Simulation summary

| Formula | Method | Average net Bader charge per Pr atom [e] | Average net Bader charge per Ru atom [e] | Average net Bader charge per As atom [e] |
|---|---|---|---|---|
| skutterudite Ru₄PrAs₁₂ | r²SCAN | 1.73 | -0.07 | -0.12 |